{"compound": "triclinic Li4RhO4", "space_group": "P-1", "method": "DFT (r2SCAN)", "local magnetic moment on Rh [Bohr magnetons]": 0.55}
{"compound": "tetragonal Mg30TiVO32", "space_group": "P4/mmm", "method": "r²SCAN+U", "local magnetic moment on Ti [Bohr magnetons]": -1.30, "local magnetic moment on V [Bohr magnetons]": 2.19}
{"compound": "Rb2Np2TiS6", "space_group": "C2/m", "method": "r²SCAN+rVV10", "local magnetic moment on Np [Bohr magnetons]": 3.44, "local magnetic moment on Ti [Bohr magnetons]": 0.46}
{"compound": "cubic La2FeGa6", "space_group": "Fm-3m", "method": "DFT (r2SCAN)", "local magnetic moment on Fe [Bohr magnetons]": 2.77}
{"compound": "monoclinic CrNbSe4S", "space_group": "P21/m", "method": "r²SCAN+rVV10", "local magnetic moment on Cr [Bohr magnetons]": 2.77, "local magnetic moment on Nb [Bohr magnetons]": 0.08}
{"compound": "trigonal Rb3Cu2MnBr8", "space_group": "P-3m1", "method": "r²SCAN+U+rVV10", "local magnetic moment on Cu [Bohr magnetons]": -0.26, "local magnetic moment on Mn [Bohr magnetons]": 4.45}
{"compound": "orthorhombic NaEuAg2In4", "space_group": "Amm2", "method": "DFT (r2SCAN)", "local magnetic moment on Eu [Bohr magnetons]": 6.85}
{"compound": "monoclinic MnV2S6", "space_group": "C2/m", "method": "r²SCAN+rVV10", "local magnetic moment on Mn [Bohr magnetons]": 2.99, "local magnetic moment on V [Bohr magnetons]": 1.09}